DFT results

crystal  space group  functional  remark  magnetic moment per formula unit [μB]
cubic Fe₄PdV  F-43m  WC  doubtful  6.43